Computed values

1. BaMgO2 [P4/nmm, tetragonal], substitutional Li on the Mg site: r²SCAN with HSE06 band edges (remark: further charges may be stable) number of unpaired electrons per defect of charge 0 1, number of unpaired electrons per defect of charge -1 0.00
2. GdRhPt [Imma]: DFT-r2SCAN DOS at the Fermi level 0.76 per eV per atom
3. CrCuF7Na2 [Pnma, orthorhombic]: r²SCAN+U G 30.0 GPa, modulus of elasticity 75.3 GPa, lateral contraction ratio ν 0.26, density 3.58 g/cc, K 51.6 GPa, elastic anisotropy (universal index) 0.23
4. Ti2PSn [P63/mmc]: DFT-PBEsol (remark: without LO-TO splitting) top zone-centre optical mode 431 1/cm
5. AgAl2Pd9 [P4/mmm, tetragonal]: DFT-r2SCAN resistivity × MFP, worst axis 12.9 ×10⁻¹⁶ Ω m²
6. B2BaMgO5 [C2, monoclinic], ε_biax = +0.5% in the (100) plane: DFT-PBEsol lowest zone-center optical phonon frequency (negative if imaginary) 102.6 1/cm
7. H6Na2O6Zr [R3, rhombohedral]: DFT-HSE06 calculated E_gap 6.81 eV
8. Sc2HfC2Br [P63/mmc]: DFT-r2SCAN surface energy weighted by Wulff facet area fractions 0.92 J m⁻², area fraction of the dominant facet family in the Wulff shape 59 %, flatness of the equilibrium crystal habit 3.11, elongation of the Wulff polyhedron 1, equilibrium crystal shape (ECS) sphericity Ψ 0.74, formation energy of a 5 nm nanoparticle -1.030 eV per atom
9. post-aragonite SrCO3 [Pmmn]: DFT-r2SCAN mh* (∥ c) 1.1 mₑ, hole effective mass along b 1.4 mₑ, effective hole mass parallel to a 14 mₑ
10. yttrium gallium garnet (Ga5O12Y3): DFT-r2SCAN average phonon frequency of the Y atoms 186 1/cm, average phonon frequency of the Ga atoms 249 1/cm, average phonon frequency of the O atoms 458 1/cm
11. InGa3Te2Se2 [R3m]: HSE06+D3(BJ) (remark: without LO-TO splitting) top zone-centre optical mode 301 1/cm
12. Al2La4O9 [P21/c, monoclinic]: DFT-r2SCAN me* at 15° from the ab-plane normal 0.61 mₑ, electron effective mass me* along the b direction 0.65 mₑ, electron effective mass along a direction 15° from [100] 0.66 mₑ
13. AlRhZr2 [Amm2, orthorhombic]: DFT-r2SCAN number of 4d electrons per zirconium atom in filled states 3.0, zirconium 4d band centre (filled states only, Fermi level at zero) -2.06 eV, number of 4d electrons per rhodium atom in filled states 8.3, rhodium 4d band centre (filled states only, Fermi level at zero) -3.03 eV, number of 3p electrons per aluminum atom in filled states 2.3, aluminum 3p band centre (filled states only, Fermi level at zero) -2.44 eV
14. Ge2SrZn2 [C2/m, monoclinic]: OFR2 (remark: doubtful: it includes the strain energy of another functional's geometry) formation energy -0.41 eV per atom
15. As2HgSn [I-42d, tetragonal]: r²SCAN+rVV10 mean atomic volume 28.1 Å³ per atom
16. MnFe3B4 [Pm]: DFT-r2SCAN C11 413 GPa, C12 86.6 GPa, C13 102 GPa, C22 496 GPa, C23 147 GPa, C33 379 GPa
17. Cd2SeTe [P-4m2, tetragonal]: DFT-r2SCAN lowest zone-center optical phonon frequency (negative if imaginary) 37.29 1/cm
18. C24H20BRb [I-42m, tetragonal]: r²SCAN+rVV10 avg. Bader charge (Rb) 0.84 e, avg. Bader charge (B) 1.99 e, avg. Bader charge (C) -0.15 e, avg. Bader charge (H) 0.04 e
19. GeI2 [P-3m1, trigonal], nanosheet, 4L: rev-vdW-DF2 surface ionization potential (IP) 5.99 eV
20. CuGd2In3Pt2Y [Amm2, orthorhombic]: DFT-r2SCAN average Bader volume per Gd atom 17.5 Å³, average Bader volume per Y atom 15.5 Å³, average Bader volume per Pt atom 28.1 Å³, average Bader volume per Cu atom 17.8 Å³, average Bader volume per In atom 23.2 Å³
21. BeP2 [P41212], (101) surface, ending in BeP over P: DFT-r2SCAN surface formation energy 1.28 J m⁻²
22. Ir2Pt [P-3m1, trigonal]: DFT-r2SCAN interband ε2 averaged over 800–2500 nm 87
23. (103) CeNi2Si2 surface [I4/mmm, tetragonal]: DFT-r2SCAN surface formation energy 1.43 J m⁻²
24. Au3GaSe2Te2 [Fmm2, orthorhombic], 1/1 superlattice: PET-OMat-S (machine-learned potential) G_Hill 12.23 GPa, Young's modulus (Voigt–Reuss–Hill average) 34.23 GPa, maximum zone-centre vibrational frequency of the computational cell 210.1 1/cm, isotropic Poisson ratio (VRH) 0.400, polycrystalline longitudinal sound velocity 3.046 km/s, transverse sound velocity vt of the polycrystalline aggregate 1.244 km/s